Simulation summary

| formula | symmetry | method | result |
|---|---|---|---|
| antiperovskite ZnCu3N | - | mBEEF | conventional cell volume (5 atoms) 60.23 Å³ |
| MoSi2-type Au2Al | I4/mmm | EAM (force field) | conventional cell volume 104.2 Å³; number of formula units Z 2; volume per atom 17.37 Å³ |
| TaMo3 | Immm | HSE | conventional cell volume 127.5 Å³; number of formula units Z 2 |
| Cu3CsSSe | Cm | r²SCAN | conventional cell volume 341.3 Å³; number of formula units Z 2; volume per atom 28.45 Å³ |